First-principles data

TaSe$_3$ (P2$_1$/m)
functional: r²SCAN+rVV10
E$_f$: -0.76 eV atom⁻¹

Ca$_4$Pd$_7$As$_6$ (Im-3m)
functional: r²SCAN
crystal density: 7.22 g/cm3
E$_{compound}$ − E$_{competing}$ phases: 47 meV per atom
cohesive energy per atom: 4.04 eV atom⁻¹
D(E$_F$): 0.68 per eV per atom

Sn4Se5S3 (Cm), +2% biaxial strain in the (010) plane, other dimensions held
functional: LAK
remark: doubtful
hole effective mass (harmonic mean over directions): 0.737 m_0

FeAsSe (P2/m)
functional: r²SCAN
E$_f$: -0.19 eV atom⁻¹

Ta$_3$Ni$_4$Be$_2$Si$_2$ (Immm)
functional: GGA-PBE
compression modulus: 203 GPa

double perovskite LiLa$_2$NbO$_6$
functional: HSE
calculated min. direct gap: 5.15 eV
calculated electronic band gap E$_g$ with SOC included: 5.09 eV

Ta3VC4 (Cmmm)
functional: GGA-PBEsol
elastic Debye temperature θ$_D$: 637.5 K

cubic BaF$_2$, at p = 6 GPa
functional: r²SCAN
calculated E$_g$: 7.69 eV
experiment: BaF2 (Fm-3m) at ambient pressure: band gap 10.6 eV